| formula | space group | system | functional | remark | result |
|---|---|---|---|---|---|
| Sr3CaAg4 | P4/mmm | silver-site cadmium (CdAg), 1 in 16 | r²SCAN+SOC | - | DOS within ~0.4 eV of E_F 0.685 states/eV per atom |
| Cu3HfO5 | P-1 | - | r2SCAN | - | calculated density 7.68 g/cm3; ΔE vs. competing phases 44 meV/atom; cohesive energy E_c 5.32 eV/atom |
| Ti3Ni2IrGa3 | P-62m | - | r2SCAN | - | average interband ε₂ between 800 and 2500 nm 24 |
| Sc3ZnTl2 | P4/mmm | - | r2SCAN | - | formation energy from the elements -0.37 eV/atom |
| Na2CdSnBr6 | R3 | - | r²SCAN+rVV10 | - | m_e* 0.74 m₀ |
| Al4(P2S6)3 | C2 | at 600 K | r²SCAN+rVV10 | - | median heat-carrier speed in the most thermally conductive direction 3.6 km s⁻¹; median relaxation time τ of the heat carriers in the direction of maximum thermal conductivity 8.7 ps |
| Ti3NbIn2 | Cmmm | - | r2SCAN | - | Ti 3d orbital occupancy per atom 2.9; band center ε_3d − E_F of occupied Ti states -1.26 eV; Nb 4d orbital occupancy per atom 4.5; band center ε_4d − E_F of occupied Nb states -1.37 eV; In 5s orbital occupancy per atom 1.1; band center ε_5s − E_F of occupied In states -6.15 eV |
| C22H22CuN8O4 | P-1 | - | r²SCAN+rVV10 | - | magnetic moment per atom 0.02 μ_B/atom |
| Y2Ir3Pd2B4 | Fmmm | - | r2SCAN | - | product of resistivity and electron mean free path along the least favourable axis 25.0 ×10⁻¹⁶ Ω m² |
| ilmenite-type MgSnO3 | R-3 | tin-site aluminum (AlSn) | r²SCAN with HSE06 band edges | further charges may be stable | spectral width of the emission at room temperature (e⁻ capture, initial q = 0) 0.74 eV |
| CO2 | Pa-3 | - | GW (G₀W₀@PBE) | - | calculated minimum direct band gap 10.73 eV |
| Y2Fe | I4/mmm | - | r²SCAN+rVV10 | - | CIELAB lightness 78; a* value -3; b* coordinate in CIELAB colour space 8; CIELAB chroma C* 8 |
| Pd7ZnSb2As2 | I4/mmm | - | r2SCAN | - | absolute value of the nuclear quadrupole coupling constant of antimony 90.0 MHz; frequency of the uppermost Sb NQR line 27.0 MHz; zz component of the As electric-field-gradient tensor in its principal axis system -10.6 ×10²¹ V/m²; As quadrupolar asymmetry parameter η_Q 0.00; absolute value of the nuclear quadrupole coupling constant of arsenic 79.8 MHz; frequency of the uppermost As NQR line 39.9 MHz |
| Cs2Li3GaS4 | Ibam | - | HSE06 | - | calculated VBM–CBM gap 4.34 eV |
| Y3Ru3InGa8 | Pm-3m | - | r2SCAN | - | average Bader volume of Y 14.8 Å^3; average Bader volume of Ru 20.3 Å^3; average Bader volume of In 26.4 Å^3; average Bader volume of Ga 16.6 Å^3 |
| AgHg2AlTe4 | I-42m | temperature: 600, bands: hse06, carriers: holes, doping: 19 | AMSET without the carriers' screening of phonons (r²SCAN's bands fitted to HSE06's, with spin-orbit coupling) | - | AMSET-predicted Seebeck coefficient α at n_h = 10¹⁹ cm⁻³ and T = 600 K 380 μV/K; p-type PF_max (AMSET, 600 K) 10.9 μW/(cm K²); maximum p-type power factor along the best axis at 600 K from AMSET 10.9 μW/(cm K²); thermoelectric power factor (PF) anisotropy ratio, best/worst axis, with hole doping optimized for the best axis (AMSET, T = 600 K) 1.0; dimensionless figure of merit at 600 K, optimized over hole concentration, for an assumed phonon thermal conductivity 0.46 |